Calculated properties

Q: What does r2SCAN give for Ni5Zn2B2 (Cmce)?
A: The conventional cell volume is 365.0 Å³ and the number of formula units Z is 4.

Task: estimate the r2SCAN result for LiNi2O4 (Imma).
Answer: unit cell volume 257.6 Å³ and number of formula units Z 4

Q: What does TM give for ZnCd5Se2Te4 (P3m1, trigonal) (remark: doubtful: the cell isn't fully relaxed)?
A: The unit cell volume is 375.0 Å³ and the number of atoms in the cell is 12.

Q: What does r2SCAN+rVV10 give for indium gallium plutonium iodide (In2GaPuI6) (R3, rhombohedral)?
A: The volume of the unit cell (hexagonal axes, Z = 3) is 1293 Å³.

Task: estimate the PBE+D3(BJ) result for niobium molybdenum sulfide (NbMoS4) (P-6m2, hexagonal).
Answer: unit-cell volume (Z = 1) 107.6 Å³

Task: estimate the MACE-MPA-0 (machine-learned potential) result for copper bismuth niobium oxide (CuBiNb2O6) (Pmm2, orthorhombic).
Answer: cell volume 130.1 Å³ and number of atoms in the cell 10

Task: estimate the MACE-MPA-0 (machine-learned potential) result for Nb4Fe2NiPtSn4 (I-4, tetragonal).
Answer: cell volume V 439.2 Å³, number of formula units Z 2 and volume per atom 18.30 Å³

Task: estimate the r2SCAN result for NbMo3 intermetallic (Fm-3m, cubic).
Answer: unit cell volume (16 atoms) 257.9 Å³ and volume per atom 16.12 Å³

Task: estimate the MS-B86bl result for Au4Cu3Hg intermetallic (I4/mmm, tetragonal).
Answer: volume of the unit cell 247.9 Å³ and number of atoms in the cell 16

Q: What does HSE12s give for chromium tantalum zirconium boride (CrTa4ZrB6) (P2/m, monoclinic)?
A: The unit cell volume is 141.1 Å³ and the number of formula units Z is 1.

Q: What does PBEsol give for ScPd6Pb2 (P-62m)?
A: The volume of the conventional unit cell (9 atoms) is 154.4 Å³.

Task: estimate the r2SCAN result for MgP4O8 (P-1, triclinic).
Answer: volume of the unit cell 170.0 Å³, number of formula units Z 1 and volume per atom 13.08 Å³

Q: What does HSE06 give for cesium rubidium lanthanum oxide (CsRbLa2O4) (P-6m2, hexagonal)?
A: The conventional cell volume is 163.2 Å³ and the number of atoms in the cell is 8.

Q: What does r2SCAN+U give for silver copper iron oxide (AgCuFeO4) (C2/m, monoclinic)?
A: The unit cell volume (28 atoms) is 327.3 Å³.

Task: estimate the r2SCAN result for Ca2Mg3Pd2 intermetallic (C2/m, monoclinic).
Answer: unit cell volume (14 atoms) 319.2 Å³

Task: estimate the PET-OMat-S+D3(BJ) (machine-learned potential) result for Ga3AlAs3Sb (R3m, rhombohedral).
Answer: cell volume (hexagonal axes) 584.2 Å³ and number of atoms in the cell 24